First-principles data

With r2SCAN+U, we obtain for Sr2CrGeO6 (Fm-3m) a unit cell volume of 445.2 Å³ and a number of atoms in the cell of 40.

Calculations on Y6Ga2SeS11 (Cm, #8) with PBEsol yield a volume of the unit cell of 894.0 Å³, a number of formula units Z of 2 and a volume per atom of 22.35 Å³.

Calculations on Hf2ZrRh3 (P4/mmm, #123) with r2SCAN yield a unit cell volume of 104.6 Å³ and a number of formula units Z of 1.

With PET-OMat-S (machine-learned potential), we obtain for PdNi3Si2 (P-3m1, #164) a cell volume V (Z = 1) of 71.11 Å³ and a volume per atom of 11.85 Å³.

With PBE, we obtain for Ta3W2Co3B (P6_3/mcm, #193) a conventional cell volume of 248.2 Å³, a number of formula units Z of 2 and a volume per atom of 13.79 Å³.

Calculations on wurtzite CdS (P63mc) with r2SCAN+rVV10 yield a conventional cell volume of 100.2 Å³ and a number of formula units Z of 2.

Calculations on BaAl2HfO6 (Imm2, #44) with MACE-MPA-0 (machine-learned potential) yield a unit cell volume (Z = 2) of 226.2 Å³.

Calculations on Pa4Ge3 (I-43d, #220) with PBEsol yield a conventional cell volume of 626.9 Å³, a number of formula units Z of 4 and a volume per atom of 22.39 Å³.

With r2SCAN, we obtain for Ni4Au3 (I4/mmm, #139) (remark: doubtful) a unit cell volume (14 atoms) of 190.3 Å³.

Calculations on Nb2HfCN2 (I4/mmm) with PET-OMat-S (machine-learned potential) yield a cell volume V (12 atoms) of 138.0 Å³ and a volume per atom of 11.50 Å³.

With PBEsol, we obtain for Cd2SeTe (P-4m2, #115) a unit cell volume of 124.8 Å³, a number of formula units Z of 1 and a volume per atom of 31.20 Å³.

With PBE, we obtain for BaSrTi2O6 (Fm-3m) a unit-cell volume (40 atoms) of 504.4 Å³ and a volume per atom of 12.61 Å³.